MnRhAsO6 (P-31c) by r2SCAN+U -> energy above the hull (EAH) 93 meV atom⁻¹, D(E_F) 0.41 per eV per atom, γ_bare 8.73 mJ/(mol K²), crystal density 5.92 g/cc
YCa₂ (P-3m1) by r2SCAN meta-GGA -> energy above the hull (EAH) 93 meV atom⁻¹, energy of cohesion 2.67 eV/atom, D(E_F) 1.30 per eV per atom, γ_bare 9.21 mJ/(mol K²), crystal density 2.38 g/cc
AlMnLa₂O₆ (P4/mmm) by r2SCAN+U -> energy above the hull (EAH) 46 meV atom⁻¹, D(E_F) 0.08 per eV per atom, γ_bare 1.8 mJ/(mol K²), crystal density 6.63 g/cc
InPdNb₄ (Cmmm) by r2SCAN meta-GGA -> energy above the hull (EAH) 0.0 meV atom⁻¹, energy of cohesion 5.59 eV/atom, D(E_F) 0.60 per eV per atom, γ_bare 8.46 mJ/(mol K²), crystal density 9.19 g/cc
W₂CaB₆ (Immm) by r2SCAN meta-GGA -> energy above the hull (EAH) 42 meV atom⁻¹, energy of cohesion 6.51 eV/atom, D(E_F) 0.29 per eV per atom, γ_bare 6.12 mJ/(mol K²), crystal density 8.39 g/cc, spin-orbit-corrected formation energy per atom -0.376 eV/atom
Pd₃Sc₂La (P4/mmm) by r2SCAN meta-GGA -> energy above the hull (EAH) 40 meV atom⁻¹, energy of cohesion 4.89 eV/atom, D(E_F) 0.81 per eV per atom, γ_bare 11.46 mJ/(mol K²), crystal density 7.64 g/cc
Au₂PtLa₃ (Immm) by r2SCAN meta-GGA -> energy above the hull (EAH) 67 meV atom⁻¹, energy of cohesion 5.01 eV/atom, D(E_F) 0.61 per eV per atom, γ_bare 8.70 mJ/(mol K²), crystal density 9.57 g/cc, spin-orbit-corrected formation energy per atom -0.957 eV/atom
Ag₆CaGe₂ (P4/mmm) by r2SCAN meta-GGA -> energy above the hull (EAH) 34 meV atom⁻¹, energy of cohesion 3.16 eV/atom, D(E_F) 0.31 per eV per atom, γ_bare 6.66 mJ/(mol K²), crystal density 8.05 g/cc